Computed values

Within r2SCAN+rVV10, NaK<sub>3</sub>Cs<sub>2</sub>Br<sub>6</sub> in C2/m is found to have a mean Bader atomic volume of cesium of 39.0 Å³, a mean Bader atomic volume of potassium of 22.8 Å³, a mean Bader atomic volume of sodium of 11.3 Å³ and a mean Bader atomic volume of bromine of 48.2 Å³.

Within r2SCAN+rVV10, ULa<sub>2</sub>Se<sub>5</sub> in Pnma is found to have a mean Bader atomic volume of lanthanum of 21.4 Å³, a mean Bader atomic volume of uranium of 20.2 Å³ and a mean Bader atomic volume of selenium of 29.5 Å³.

BiLa<sub>6</sub>Sb<sub>2</sub>Se<sub>3</sub> in C2/m was studied in r2SCAN+rVV10, where its mean Bader atomic volume of lanthanum equals 24.2 Å³, its mean Bader atomic volume of bismuth equals 44.1 Å³, its mean Bader atomic volume of antimony equals 43.0 Å³ and its mean Bader atomic volume of selenium equals 34.8 Å³.

ZnHf<sub>4</sub> in I4/mmm was studied in DFT (r2SCAN), where its mean Bader atomic volume of hafnium equals 20.6 Å³ and its mean Bader atomic volume of zinc equals 20.1 Å³.